First-principles data

BrCsO6Pd [P312, No. 149] / HSE06+BSE / energy of the lowest bright exciton: 2.506 eV
Pt2GeO6 [C2/m] / G0W0+BSE / energy of the lowest bright exciton: 3.661 eV / refractive index at 589 nm with excitons: 2.430
CsIO6Pt [P312, No. 149] / G0W0+BSE / energy of the lowest bright exciton: 3.320 eV